Compound, Space group, Functional, Result
Co-Fe-Pt-Ni compound CoFePt2Ni4, Pmmm, MACE-MPA-0 (machine-learned potential), unit cell volume (Z = 1) 99.56 Å³
tungsten oxide WO3, P-421m, PET-MAD-S 1.6 (machine-learned potential), cell volume 222.7 Å³; number of atoms in the cell 16
lutetium boride LuB12, Fm-3m, DFT-HSE06, unit cell volume 410.2 Å³; number of atoms in the cell 52
lithium yttrium iodide Li3YI6, R-3, r2SCAN+rVV10, volume of the unit cell (hexagonal axes) 976.8 Å³; number of atoms in the cell 30